Computed values

When melt-quenched amorphous indium tin magnesium oxide (Sn/(In+Sn+Mg) = 0.2, Mg/(In+Sn+Mg) = 0.14) is calculated with r²SCAN+rVV10 (remark: a learned potential made the glass), the Cahill-Pohl minimum thermal conductivity at 300 K is 0.91 W/(m K), the Cahill-Pohl minimum thermal conductivity at high temperature is 1.0 W/(m K), the longitudinal speed of sound is 5.05 km/s and the transverse speed of sound is 2.51 km/s.
We ran PET-MAD-S 1.6 (machine-learned potential) on chalcopyrite CuInS₂ in I4̄2d, No. 122 (-2% biaxial strain parallel to (100)) and found that its energy relative to the unstrained cell is 3.054 meV/atom and its mean in-plane stress, positive in tension is -1.221 GPa.
When amorphous Si49Al39Mg12 oxide is calculated with a learned potential, the density is 2.492 g/cm³, the number density is 74.387 atoms/nm³ and the mean coordination of the cations is 4.181.
We ran GLLB-SC on tetragonal BaMgAsBr in P4/nmm, No. 129 and found that its computed smallest direct gap is 3.014 eV.
When orthorhombic Y₃AgZn in Cmcm, No. 63 is calculated with r2SCAN, the plasma frequency is 2.29 eV, the rms Fermi velocity is 2.63 ×10⁵ m/s, the resistivity times mean free path is 26.8 ×10⁻¹⁶ Ω m², the lowest plasma frequency is 1.74 eV, the highest plasma frequency is 2.56 eV and the resistivity times mean free path along best axis is 22.9 ×10⁻¹⁶ Ω m².
When monoclinic MnGaTeO₆ in C2/c, No. 15 is calculated with r²SCAN with spin–orbit coupling, the magnetic anisotropy constant is 0.27 MJ/m³, the magnetic anisotropy energy is 0.16 meV per magnetic atom, the magnetic anisotropy field is 1.4 T, the magnetic hardness parameter is 1.20, the bound on the energy product is 47 kJ/m³ and the spin magnetisation is 0.49 T.
We ran r²SCAN with spin–orbit coupling on electrons in HgBeSe2 in I-42d and found that its Seebeck coefficient at 900 K (doping 1e+18 per cm³) is -406 μV/K, its Seebeck coefficient at 900 K (doping 1e+19 per cm³) is -219 μV/K and its Seebeck coefficient at 900 K (doping 1e+20 per cm³) is -93 μV/K.
When La2NiTe in R-3m is calculated with r²SCAN+rVV10, the resistivity times mean free path along worst axis is 82.3 ×10⁻¹⁶ Ω m².
We ran r2SCAN on orthorhombic Sc₆Ru₅Ag in Immm, No. 71 and found that its absorption of a small sphere in water (400 to 700 nm) is 15 μm²/μm³ and its absorption of a small sphere in water (700 to 1350 nm) is 7.4 μm²/μm³.
We ran r2SCAN on orthorhombic Sc₂Se₃ in Immm, No. 71 and found that its elastic constant (C44) is 21.7 GPa, its elastic constant (C55) is 40.4 GPa and its elastic constant (C66) is 33.5 GPa.
When orthorhombic CuN₄S₄Cl₂ in Pnma, No. 62 is calculated with r²SCAN+rVV10 shifted to the HSE06 gap, the onset of direct absorption at 1 per μm is 2.96 eV, the computed onset above band gap is 0.22 eV, the onset of direct absorption at 10 per μm is 3.01 eV, the direct absorption at 589 nm is 0.00 per μm and the efficiency of an ideal solar cell 0.5 μm thick by direct absorption is 4.9 %.
We ran r2SCAN on B₂O₃-II and found that its electron Frohlich coupling is 1.39, its electron polaron binding is 220 meV, its electron polaron mass is 0.82 m_e, its hole Frohlich coupling is 3.64 and its mean longitudinal polar phonon is 154 meV.
We ran r²SCAN+rVV10 with HSE06 band edges on a Sb-on-Al antisite in monoclinic GaAl₂Sb₃ in Cc, No. 9 (4a site at x = 0.0, y = 0.42, z = 1.0, growth conditions giving the lowest defect formation energy) and found that its formation energy with Fermi level in mid gap is 1.72 eV.
We ran r2SCAN on tetragonal Li₂PdF₆ in P4₂/mnm, No. 136 and found that its mean phonon frequency (Li) is 338 cm-1, its mean phonon frequency (Pd) is 279 cm-1 and its mean phonon frequency (F) is 325 cm-1.
When monoclinic CsMnFe₂Br₈ in Cm, No. 8 is calculated with r²SCAN+U+rVV10, the electron mass (along b) is 2.7 m_e and the electron mass (along a) is 16 m_e.
We ran r²SCAN shifted to the HSE06 gap on orthorhombic BaGa₂O₃S in Imm2, No. 44 and found that its refractive index at long wavelengths is 1.92, its electronic permittivity is 3.70, its refractive index at 589 nm is 1.97, its birefringence at long wavelengths is 0.043, its birefringence at 589 nm is 0.049 and its Abbe number is 31.
We ran r2SCAN on monoclinic Hg₄ZnSeTe₄ in Cm, No. 8 and found that its energy of formation is -0.28 eV per atom.
When cubic ZrRuAl₂ in F4̄3m, No. 216 is calculated with r2SCAN, the elastic constant C44 is 97.12 GPa and the Poisson's ratio (Hill average) is 0.365.
When cubic LuRh₂(110) deposited on cubic Cs₂TeCl₆(110) is calculated with r²SCAN+rVV10 with HSE06 band edges (remark: this method failed a lab check: a barrier's change between two metals on one substrate), the electron barrier is 0.45 eV and the hole barrier is 2.74 eV.
We ran r²SCAN+rVV10 on a cubic YSe(100)/tetragonal ZnGeAs₂(100) stack (remark: this method failed a lab check: work of separation) and found that its work of separation is 1.29 J/m².
We ran r2SCAN on tetragonal Ru₂NbAl in P4/mmm, No. 123 and found that its mean Bader basin volume (Ru) is 20.1 Å³, its mean Bader basin volume (Nb) is 12.2 Å³ and its mean Bader basin volume (Al) is 5.8 Å³.
We ran PBEsol+DMFT on tetragonal MgAu₂CoC in P4/mmm, No. 123 (with the lattice vectors of MgRh₂CoC) and found that its largest lasting moment of a d shell in the paramagnet is 0.470 μB, its largest instantaneous moment of a d shell is 1.382 μB and its mass enhancement of the quasiparticles is 1.625.
We ran HSE06 on O-site H in melt-quenched amorphous AlMgO (atomic ratio Al:Mg:O = 28.6:14.3:57.1) (site average) (remark: this method failed its lab check; a learned potential made the glass) and found that its transition level above valence band (0/-1) is 4.18 eV, its transition level below conduction band (0/-1) is 1.00 eV, its transition level above valence band (+1/-1) is 4.55 eV and its transition level below conduction band (+1/-1) is 0.62 eV.
When Y4MgSe7 in Cm is calculated with r²SCAN with spin–orbit coupling (remark: The undoped crystal's own electrons and holes change the coefficient by 10 μV/K or more up to 10¹⁸ per cm³ at 900 K, and the second set's often at heavier doping and lower temperature too. Those values hang on the gap, and on giving electrons and holes the same relaxation time. r2SCAN usually makes a gap too narrow. HSE06 gives these bands a gap of 1.31 eV), the undoped Seebeck coefficient (600 K) is -22 μV/K and the undoped Seebeck coefficient (900 K) is -37 μV/K.
When trigonal Na₃ScBr₆ in P3̄1c, No. 163 is calculated with r²SCAN+rVV10, the computed least direct gap is 3.80 eV.
When hexagonal TbCdSn in P6₃/mmc, No. 194 is calculated with r2SCAN, the volume is 25.6 Å³ per atom.
We ran r²SCAN+U on the neutral O vacancy in tetragonal Mg₁₄CoMnO₁₆ in P4/mmm, No. 123 (1a position, fractional coordinates 0, 0, 0, oxygen-rich environment) and found that its defect formation energy is 6.36 eV.
When rhombohedral La₄Rh₃Se in R3̄m, No. 166 is calculated with r2SCAN, the volume is 26.6 Å³ per atom.
We ran r2SCAN on β2-Na₂ThF₆ and found that its powder d is 0.26 pm/V, its largest d with pump and harmonic polarised alike is 0.37 pm/V and its Miller ratio is 0.121 pm/V.
We ran r2SCAN on orthorhombic Ta₂VPt in Ama2, No. 40 and found that its net moment is 0.00 μB per atom.
When tetragonal Ti₆CN₂(001) surface in P4₂/mnm, No. 136 (9.1 Å thick layer) is calculated with mBEEF (remark: doubtful: it includes the strain energy of another functional's geometry), the surface energy is 2.67 J/m².
We ran HSE06 with spin–orbit coupling on monoclinic Cd₃Te₂Se in Cc, No. 9 and found that its undoped Seebeck coefficient (900 K) is -488 μV/K.